DFT results

Cu6GeTaS8 (space group P6_3mc, no. 186) | r²SCAN | ΔE_hull: 21 meV atom⁻¹ | cohesive energy: 4.23 eV per atom | N(E_F): 0.42 per eV per atom | bare Sommerfeld coefficient: 16.0 mJ/(mol K²) | volumetric mass density: 4.88 g/cm3 | DFT+SOC formation energy: -0.553 eV per atom
Cr2TaTe6 (space group C2/m, no. 12) | r²SCAN+rVV10 | ΔE_hull: 21 meV atom⁻¹ | cohesive energy: 3.81 eV per atom | N(E_F): 0.30 per eV per atom | bare Sommerfeld coefficient: 6.39 mJ/(mol K²) | volumetric mass density: 7.03 g/cm3 | DFT+SOC formation energy: -0.388 eV per atom
DyCo5P3 (space group Pnma, no. 62) | r²SCAN | ΔE_hull: 0.0 meV atom⁻¹ | N(E_F): 0.22 per eV per atom | bare Sommerfeld coefficient: 4.77 mJ/(mol K²) | volumetric mass density: 8.46 g/cm3 | net magnetisation without the 4f contribution: 0.00 μB per formula unit
Co2Ni4Si3 (space group Pnma, no. 62) | r²SCAN, quasi-harmonic to first order, at constant pressure, with the electrons' part, if any | r2SCAN-calculated heat capacity Cp at 300 K: 204.3 J/(mol K)
NdNiPt2Si (space group P4mm) | a learned potential, harmonic, on a structure that the potential relaxed and DFT didn't | first phononic band gap edge ratio from a machine-learned interatomic potential (upper/lower, 1 when there is no gap): 1.14 | MLIP zero-point energy E_ZPE: 33.1 meV atom⁻¹ | vibrational contribution to the entropy at T = 298 K (ML potential): 170.0 J/(mol K)
KNH2 (space group P2_1/m, no. 11) | r²SCAN+rVV10 | S_vib(50 K): 8.0 J/(mol K) | S_vib(100 K): 26.0 J/(mol K) | S_vib(200 K): 58.4 J/(mol K) | S_vib(298 K): 82.4 J/(mol K) | S_vib(600 K): 131.6 J/(mol K) | S_vib(1000 K): 171.6 J/(mol K)
V2OF5 (space group P1, no. 1) | r²SCAN+U | S_vib(100 K): 37.6 J/(mol K) | S_vib(200 K): 106.4 J/(mol K) | S_vib(298 K): 164.8 J/(mol K) | S_vib(600 K): 288.0 J/(mol K) | S_vib(1000 K): 385.6 J/(mol K)
hcp Ru (space group P6_3/mmc, no. 194) | LDA | entropy (298.15 K): 27.22 J/(mol K); vs observed: standard entropy 28.53 J/(mol K) (hcp, 298 K)
LaNbO3 (space group Pma2, no. 28) | PET-MAD, harmonic, on a structure that the potential relaxed and DFT didn't | first phononic band gap edge ratio from a machine-learned interatomic potential (upper/lower, 1 when there is no gap): 1.01 | MLIP zero-point energy E_ZPE: 59.7 meV atom⁻¹ | vibrational contribution to the entropy at T = 298 K (ML potential): 102.0 J/(mol K)
Cs3Nb2Br9 (space group P6_3/mmc, no. 194) | r²SCAN+rVV10 | S_vib(50 K): 141 J/(mol K) | S_vib(100 K): 305 J/(mol K) | S_vib(200 K): 518 J/(mol K) | S_vib(298 K): 652 J/(mol K) | S_vib(600 K): 892 J/(mol K) | S_vib(1000 K): 1070 J/(mol K)
YNi4Zn8 (space group I4/mmm, no. 139) | r²SCAN, harmonic, at constant volume | isochoric heat capacity at 298 K from r2SCAN harmonic lattice dynamics: 307 J/(mol K)
Y2Au3Al5 (space group Cmc2_1, no. 36), element: Al | r²SCAN, harmonic | r2SCAN first phonon gap ω_top/ω_bottom (no gap = 1): 1.06 | r2SCAN ZPE: 33.3 meV atom⁻¹ | r2SCAN vibrational entropy at 298 K: 331 J/(mol K) | r2SCAN Al-projected mean phonon frequency ⟨ω⟩: 245 cm^-1 | aluminum mean force constant ⟨F⟩ calculated with r2SCAN: 103 N/m | 1D u_rms(Al) at 0 K (r2SCAN): 0.0542 Å